Calculated properties

CuSbTe (C2/m, #12) by r2SCAN+rVV10 => Pugh ratio (K/G) 2.02, compressional wave velocity 2.65 km/s, transverse sound velocity 1.45 km/s, mean acoustic wave velocity 1.61 km/s, Debye temperature θD 158 K, minimum lattice thermal conductivity 0.34 W/(m K)
SrTe₂ (Pnma, #62) by r2SCAN+rVV10 => band gap pressure coefficient 26.5 meV/GPa, calculated band gap volume deformation potential -1.06 eV, calculated volume deformation potential of the minimum direct band gap -0.66 eV, B 40.0 GPa
PtW₁₅C₁₆ (Fmm2, #42) by r²SCAN => bulk modulus B 391 GPa
Mg4ZnIn5 (P4/mmm) by r²SCAN => DOS(EF) 0.37 per eV per atom
Al₂Mg₃N₄ (C2/c, #15) by r²SCAN => avg. on-site spring constant k of Mg 157 N/m, avg. on-site spring constant k of Al 375 N/m, avg. on-site spring constant k of N 257 N/m
AlAgP₂S₆ (C2, #5), n-type conduction by r2SCAN + SOC => thermopower at 300 K for a doping level of 1e+18 cm⁻³ -394 uV/K, thermopower at 300 K for a doping level of 1e+19 cm⁻³ -205 uV/K, thermopower at 300 K for a doping level of 1e+20 cm⁻³ -67 uV/K, thermopower at 300 K for a doping level of 1e+21 cm⁻³ -75 uV/K
Nb₄Zr₄Ba₄Rb₃CsO₂₄ (P4̄3m, #215) by HSE => calculated band gap 3.68 eV
MgSe (P6₃/m, #176) by r2SCAN+rVV10 (remark: without LO-TO splitting) => maximum zone-center phonon frequency (no LO-TO splitting) 353 cm⁻¹